| Crystal | Space group | Method | Net moment [μB/atom] |
|---|---|---|---|
| Li2HfTeO6 | R3 | r2SCANh | 0.00 |